According to r2SCAN, a (211) slab of La$_{2}$NiN$_{2}$ (lanthanum nickel nitride) [I4/mmm] (no spin) has a surface energy of 1.08 J/m2.

According to r2SCAN, a (100) slab of Ba$_{3}$SiO [Pnma] has a surface energy of 0.47 J/m2.